First-principles data

[r²SCAN] Ca₅LaMg₄ [P4/mmm, #123] (remark: metallic, and in good metals electrons carry most of the heat): B/G = 1.62, longitudinal wave velocity = 4.54 km s⁻¹, shear sound velocity = 2.65 km s⁻¹, average sound speed v_avg = 2.93 km s⁻¹, Debye temperature = 271 K, minimum lattice contribution to the thermal conductivity = 0.53 W/(m K)
[r²SCAN] Mo₆GaGe [Pm3̄, #200] (remark: metallic, and in good metals electrons carry most of the heat): B/G = 1.91, longitudinal wave velocity = 6.53 km s⁻¹, shear sound velocity = 3.63 km s⁻¹, average sound speed v_avg = 4.04 km s⁻¹, Debye temperature = 487 K, minimum lattice contribution to the thermal conductivity = 1.3 W/(m K)
[r²SCAN+rVV10] Ba₂GdInSe₅ [Cmc2₁, #36]: B/G = 1.77, longitudinal wave velocity = 3.48 km s⁻¹, shear sound velocity = 1.98 km s⁻¹, average sound speed v_avg = 2.20 km s⁻¹, Debye temperature = 211 K, minimum lattice contribution to the thermal conductivity = 0.43 W/(m K)
[r²SCAN+rVV10] C₁₁H₁₃ClN₂O [P1̄, #2]: B/G = 3.80, longitudinal wave velocity = 3.73 km s⁻¹, shear sound velocity = 1.65 km s⁻¹, average sound speed v_avg = 1.86 km s⁻¹, Debye temperature = 263 K, minimum lattice contribution to the thermal conductivity = 0.88 W/(m K)
[r²SCAN] Mn₅Si [C2/m, #12] (remark: metallic, and in good metals electrons carry most of the heat): B/G = 1.40, longitudinal wave velocity = 5.76 km s⁻¹, shear sound velocity = 3.48 km s⁻¹, average sound speed v_avg = 3.85 km s⁻¹, Debye temperature = 493 K, minimum lattice contribution to the thermal conductivity = 1.3 W/(m K)
[r²SCAN] Cu9In4 [P-43m] (remark: metallic, and in good metals electrons carry most of the heat): B/G = 2.22, longitudinal wave velocity = 4.61 km s⁻¹, shear sound velocity = 2.45 km s⁻¹, average sound speed v_avg = 2.73 km s⁻¹, Debye temperature = 334 K, minimum lattice contribution to the thermal conductivity = 0.89 W/(m K)
[r²SCAN] HfFePt₂ [P4/mmm, #123] (remark: metallic, and in good metals electrons carry most of the heat): B/G = 2.10, longitudinal wave velocity = 4.47 km s⁻¹, shear sound velocity = 2.41 km s⁻¹, average sound speed v_avg = 2.69 km s⁻¹, Debye temperature = 322 K, minimum lattice contribution to the thermal conductivity = 0.83 W/(m K)
[r²SCAN] FePTe [P2₁/c, #14]: B/G = 1.15, longitudinal wave velocity = 6.26 km s⁻¹, shear sound velocity = 3.97 km s⁻¹, average sound speed v_avg = 4.36 km s⁻¹, Debye temperature = 510 K, minimum lattice contribution to the thermal conductivity = 1.2 W/(m K)
[r²SCAN] LaCu₃Si₂ [C2/m, #12] (remark: metallic, and in good metals electrons carry most of the heat): B/G = 2.05, longitudinal wave velocity = 5.34 km s⁻¹, shear sound velocity = 2.91 km s⁻¹, average sound speed v_avg = 3.24 km s⁻¹, Debye temperature = 380 K, minimum lattice contribution to the thermal conductivity = 0.96 W/(m K)
[r²SCAN] LaPt₄Al₆ [P6̄m2, #187] (remark: metallic, and in good metals electrons carry most of the heat): B/G = 2.53, longitudinal wave velocity = 4.90 km s⁻¹, shear sound velocity = 2.49 km s⁻¹, average sound speed v_avg = 2.79 km s⁻¹, Debye temperature = 323 K, minimum lattice contribution to the thermal conductivity = 0.83 W/(m K)
[r²SCAN+U] Rb2NaMn3F12 [P-1]: B/G = 1.76, longitudinal wave velocity = 4.11 km s⁻¹, shear sound velocity = 2.34 km s⁻¹, average sound speed v_avg = 2.60 km s⁻¹, Debye temperature = 314 K, minimum lattice contribution to the thermal conductivity = 0.80 W/(m K)
[r²SCAN] PdPtB [Pmn2₁, #31] (remark: metallic, and in good metals electrons carry most of the heat): B/G = 4.48, longitudinal wave velocity = 4.50 km s⁻¹, shear sound velocity = 1.87 km s⁻¹, average sound speed v_avg = 2.11 km s⁻¹, Debye temperature = 268 K, minimum lattice contribution to the thermal conductivity = 0.83 W/(m K)
[r²SCAN] Sc6PS5 [C2/m] (remark: metallic, and in good metals electrons carry most of the heat): B/G = 1.64, longitudinal wave velocity = 7.17 km s⁻¹, shear sound velocity = 4.16 km s⁻¹, average sound speed v_avg = 4.61 km s⁻¹, Debye temperature = 525 K, minimum lattice contribution to the thermal conductivity = 1.3 W/(m K)
[r²SCAN] ErNi₃Al₉ [R32, #155] (remark: metallic, and in good metals electrons carry most of the heat): B/G = 1.33, longitudinal wave velocity = 6.98 km s⁻¹, shear sound velocity = 4.28 km s⁻¹, average sound speed v_avg = 4.72 km s⁻¹, Debye temperature = 560 K, minimum lattice contribution to the thermal conductivity = 1.4 W/(m K)
[r²SCAN+U] fresnoite-type K₂V₃O₈: B/G = 2.18, longitudinal wave velocity = 4.84 km s⁻¹, shear sound velocity = 2.58 km s⁻¹, average sound speed v_avg = 2.88 km s⁻¹, Debye temperature = 341 K, minimum lattice contribution to the thermal conductivity = 0.88 W/(m K)
[r²SCAN] Mo₃Zn₂N [P4₁32, #213] (remark: metallic, and in good metals electrons carry most of the heat): B/G = 2.17, longitudinal wave velocity = 6.50 km s⁻¹, shear sound velocity = 3.48 km s⁻¹, average sound speed v_avg = 3.88 km s⁻¹, Debye temperature = 492 K, minimum lattice contribution to the thermal conductivity = 1.4 W/(m K)